r²SCAN predicts that Ga$_4$Ru$_2$Y$_3$ [C2/m] has a worst-axis resistivity scaling figure of merit ρ$_0$ × λ of 38.8 ×10⁻¹⁶ Ω m². r²SCAN gives SnRh$_3$Ba$_2$ [R$\bar{3}$m] a worst-axis resistivity scaling figure of merit ρ$_0$ × λ of 20.4 ×10⁻¹⁶ Ω m². r²SCAN predicts that AuPt$_3$B [C2/m] has a worst-axis resistivity scaling figure of merit ρ$_0$ × λ of 15.0 ×10⁻¹⁶ Ω m². r²SCAN gives Zn$_5$AuSc$_6$ [Cmmm] a worst-axis resistivity scaling figure of merit ρ$_0$ × λ of 23.2 ×10⁻¹⁶ Ω m².